Computed values

- HoIr (Pm-3m): LAK (remark: in its own antiferromagnetic order; 4f moments left out) total magnetic moment 0.00 μB/formula unit
- monoclinic magnesium metasilicate (Cc): r2SCAN total magnetic moment 0.00 μB/formula unit
- cubic VMnIn2 (F-43m): PBEsol (remark: doubtful; another spin order may be lower) total magnetic moment 0.59 μB/formula unit
- tetragonal Ba10CuRu4O20 (I4/m): r2SCAN+U total magnetic moment 0.00 μB/formula unit
- tetragonal Co4Ni5 (I4/mmm): r2SCAN total magnetic moment 10.85 μB/formula unit
- trigonal CoAl5 (P-3m1): r2SCAN+SOC (remark: another spin order may be lower) total magnetic moment 0.72 μB/formula unit
- cubic Ga7AlSb8 (F-43m): r2SCAN+rVV10 total magnetic moment 0.00 μB/formula unit
- tetragonal Zr5Fe4Cu (P4/mmm): r2SCAN total magnetic moment 0.00 μB/formula unit
- LuCrO4 (I41/amd): HSE06 total magnetic moment 1.00 μB/formula unit
- tetragonal TiTa2Mn3 (P4/mmm): optB88-vdW total magnetic moment 0.02 μB/formula unit
- tetragonal gadolinium cuprate (I4/mmm): r2SCAN (remark: other calculations of this phase find no net moment) total magnetic moment 14.06 μB/formula unit
- Cd24Be7CrSe32 (P-43m): r2SCAN+rVV10 (remark: the magnetic order is undecided) total magnetic moment 4.00 μB/formula unit
- tetragonal MoPd6In (P4/mmm): r2SCAN total magnetic moment 0.00 μB/formula unit
- monoclinic CaV2(PO4)2F2 (C2): r2SCAN+U total magnetic moment 0.00 μB/formula unit
- trigonal MnCo2Fe3 (P-3m1): LDA total magnetic moment 11.37 μB/formula unit
- tetragonal Mg4VO5 (I4/mmm): r2SCAN total magnetic moment 0.00 μB/formula unit
- spinel MgRh2O4: r2SCAN+rVV10 total magnetic moment 0.00 μB/formula unit
- rhombohedral LiRh3Fe2O8 (R3m): PBE+U total magnetic moment 0.00 μB/formula unit
- orthorhombic W4MnCr7Ge2Si2 (Fmm2): r2SCAN (remark: another spin order may be lower) total magnetic moment 8.86 μB/formula unit
- monoclinic KCo3F7 (C2/c): PBE+U (remark: another spin order may be lower) total magnetic moment 9.00 μB/formula unit
- monoclinic B17O21N3 (C2): HSE06 total magnetic moment 0.00 μB/formula unit
- tetragonal LaTi2BiO6 (I4mm): WC (remark: another spin order may be lower) total magnetic moment 0.73 μB/formula unit
- L10 PdNi: r2SCAN+rVV10 total magnetic moment 1.21 μB/formula unit
- monoclinic Hf8Fe11Co4Zn (C2/m): r2SCAN total magnetic moment 24.98 μB/formula unit
- tetragonal Mg2Pd5CdPb2 (P4mm): r2SCAN total magnetic moment 0.00 μB/formula unit
- Ti3N2Se (P63/mmc): r2SCAN total magnetic moment 0.00 μB/formula unit
- rhombohedral MnIr2Ga4 (R-3m): BEEF-vdW total magnetic moment 3.31 μB/formula unit
- tetragonal LuCr4Al8 (I4/mmm): r2SCAN total magnetic moment 0.00 μB/formula unit
- tetragonal ZrTc4Ge2 (P42/mnm): r2SCAN total magnetic moment 0.00 μB/formula unit
- orthorhombic CuFeHf2O6 (Pca21): r2SCAN+U total magnetic moment 0.00 μB/formula unit
- orthorhombic ZrTi2Cr3Ge3 (Amm2): r2SCAN total magnetic moment 5.59 μB/formula unit
- CaFeO2 (C2/m): PBEsol+SOC (remark: other calculations of this phase find no net moment) total magnetic moment 3.12 μB/formula unit